Simulation summary

Crystal, Symmetry, System, measured, Method, Remark, Result
Y₆AsTe₅, C2/m, -, -, r2SCAN+rVV10, -, elastic stiffness C46 21.7 GPa
Ta₆VRu, I4/mmm, -, -, RPA@r2SCAN, -, E_form -0.15 eV/atom
Fr₂UCl₆, P3̄m1, -, -, HSE06, -, calculated band gap 3.20 eV
Ba₂Pd₆SnB, R3̄m, -, -, r²SCAN, -, unscreened intraband plasma energy 2.85 eV; minimum Drude plasma frequency over polarization directions 2.76 eV; lowest bulk plasmon energy 10.96 eV; fraction of incident sunlight absorbed by an opaque specimen 46 %; visible light transmittance of a 10 nm film 30 %; hyperbolic spectral bandwidth Δ(ħω) 0.00 eV
molybdomenite (PbSeO₃), -, -, -, r²SCAN, -, b-axis electron effective mass 0.41 m_e; effective mass m_n* for electrons 13° away from [101] 0.46 m_e; effective mass m_n* for electrons 8° away from [101̄] 1.1 m_e
CoIn₈, P31m, "neutral In vacancy (next to 1 Co and 8 In), In-rich limit, 27-atom supercell", -, r²SCAN, -, E_form 0.60 eV
Hf₃WN₆, Ia3̄, -, -, r²SCAN, -, V/N 12.2 Å3/atom
CaIrGe, P4/nmm, -, -, r²SCAN, -, electric field gradient (EFG) V_zz at calcium nuclei -1.17 ×10²¹ V/m²; EFG asymmetry (Ca) 0.00; Ca quadrupolar coupling constant C_Q (absolute value) 1.15 MHz; highest nuclear quadrupole resonance frequency of calcium 0.247 MHz; electric field gradient (EFG) V_zz at germanium nuclei -2.24 ×10²¹ V/m²; EFG asymmetry (Ge) 0.00
Sr₂Cu₂PuS₅, C2/m, -, -, r²SCAN, -, "sulfur 3p band centre (filled states only, valence band top at zero) -3.18 eV"
orthorhombic perovskite CaTiO₃, -, -, -, "G₀W₀@r2SCAN, with spin-orbit coupling where it matters, at 300 K", -, G0W0 electron density-of-states effective mass 1.29 m_e
CaNi2Ga3, Cmcm, -, -, r²SCAN, -, minimum nickel–gallium bond distance d_min 2.36 Å; minimum calcium–gallium bond distance d_min 3.09 Å
Sr₂Ir₂In₃Sn, Cm, -, -, r²SCAN, -, unscreened intraband plasma energy 3.75 eV; minimum Drude plasma frequency over polarization directions 2.63 eV; lowest bulk plasmon energy 12.28 eV; plasmonic FOM (−Re ε/Im ε) at 633 nm 0.27; fraction of incident sunlight absorbed by an opaque specimen 44 %; visible light transmittance of a 10 nm film 36 %
Sr₃Bi₂O(010), Cmcm, terminated by Sr over Bi, -, r2SCAN+rVV10, -, surface energy σ 0.72 J m⁻²
Ta₄Nb₃Ni₆, R3̄m, -, -, r²SCAN, -, electric field gradient (EFG) V_zz at nickel nuclei 0.83 ×10²¹ V/m²; EFG asymmetry (Ni) 0.48; Ni quadrupolar coupling constant C_Q (absolute value) 3.23 MHz; highest nuclear quadrupole resonance frequency of nickel 1.68 MHz
Hf₂TiMoN₂, Amm2, -, -, PBEsol, -, N(E) within ~0.4 eV of E_F 0.541 states/eV per atom
ordered Mg₁.₅Zn₄.₅Pd, Immm, -, -, r²SCAN, -, density of states at the Fermi level 0.33 per eV per atom
BaMoCoP₂, I4̄m2, -, -, r2SCAN + spin-orbit coupling, -, Co orbital moment for magnetization along [110] 0.078 Bohr magnetons; Co orbital moment for magnetization along [1 1̄ 0] 0.077 Bohr magnetons
Ca₉O₂F₁₄, P3̄, -, -, r²SCAN, -, electronic part of the relative permittivity (ε_el) 2.28; ε_ionic 5.18; refractive index 1.51; refractive index anisotropy (Δn) 0.009; sub-bandgap reflectance 0.041; electronic polarizability α_e 25.9 Å³ per formula unit
Cu₂InGa₂, P6₃/mmc, -, -, r²SCAN, -, V/N 17.0 Å3/atom
Ti₂Fe₂RuIrAl₂, P4̄m2, -, -, r²SCAN, -, minimum titanium–iron bond distance d_min 2.55 Å; minimum titanium–ruthenium bond distance d_min 2.55 Å; minimum iron–aluminum bond distance d_min 2.57 Å; minimum iridium–aluminum bond distance d_min 2.59 Å
YAg5, F-43m, -, -, r²SCAN, -, ω_p 4.01 eV; Fermi velocity v_F (rms) 4.48 ×10⁵ m/s; ρλ 15.9 ×10⁻¹⁶ Ω m²
ScHfCo, C2/m, -, -, r2SCAN + spin-orbit coupling, -, cobalt orbital moment m_orb for the [0.16 0 1] spin direction 0.040 Bohr magnetons; orbital magnetic moment of scandium with spins along the b axis -0.003 Bohr magnetons; orbital magnetic moment of hafnium with spins along the b axis -0.007 Bohr magnetons
MoZn, P2₁/m, -, -, r²SCAN, -, molybdenum 4d density of states at the Fermi energy per eV per molybdenum atom 0.62; zinc 3d density of states at the Fermi energy per eV per zinc atom 0.017
PaHTeBr, R3m, -, -, r2SCAN+rVV10, -, optical absorption per unit volume of a small spherical particle in water between 400 and 700 nm 8.9 μm²/μm³; optical absorption per unit volume of a small spherical particle in water between 700 and 1350 nm 1.4 μm²/μm³
MgAl₂O₄, R3̄m, -, "MgAl2O4 (Fd-3m): density 3.6 g/cm³, cohesive energy 6.101 eV per atom", r²SCAN, -, density 3.27 g/cm3; atomisation energy per atom 5.98 eV/atom
Al₄NAs₃, Amm2, -, -, GFN1-xTB (tight binding), doubtful: it relaxed to a cell whose proportions differ from the given one's by over 8%; without LO-TO splitting, ω_max(Γ) 469 cm-1
MgZr3Pt2AuAl2, Amm2, -, -, PET-OMat-S (machine-learned potential), -, V/N 18.6 Å3/atom
SnSb₂O₆, P3̄1m, -, -, r²SCAN, -, low-frequency dielectric constant 36.2
Fd-3m La2Sn2O7(100) on Fm-3m CaO(100), -, -, -, r2SCAN+rVV10, -, d_min (film–substrate) 1.96 Å
KGa₂F₇, Cmmm, cell parameters taken from KSc₂F₇, -, ωB97X, -, calculated band gap 10.28 eV
orthorhombic ZnSiN₂, -, -, -, r2SCAN+D4, -, E_form -1.03 eV/atom
YPt₂ZnGa, I4̄m2, -, -, r²SCAN, -, electric field gradient (EFG) V_zz at yttrium nuclei 9.96 ×10²¹ V/m²; EFG asymmetry (Y) 0.00; electric field gradient (EFG) V_zz at zinc nuclei -1.82 ×10²¹ V/m²; EFG asymmetry (Zn) 0.00; Zn quadrupolar coupling constant C_Q (absolute value) 5.38 MHz; highest nuclear quadrupole resonance frequency of zinc 1.61 MHz